TlAsF4 (space group C2, no. 5) by r2SCAN meta-GGA -> energy above the convex hull 8 meV/atom, cohesive energy of the solid 3.57 eV per atom, calculated density 5.26 g/cm³, formation enthalpy with spin-orbit coupling -2.128 eV per atom
Ba3LaTl4 (space group P4/mmm, no. 123) by r2SCAN meta-GGA -> bulk elastic modulus 30 GPa
SrMgIn3 (space group I-4m2, no. 119), (101)-oriented surface, a half-occupied layer of Sr termination above In by r2SCAN meta-GGA -> work function 3.30 eV
ordered Hf0.5Ti0.5As (space group P-6m2, no. 187) by r2SCAN meta-GGA -> position of the reflectivity dip 440 nm, dip reflectance 40 %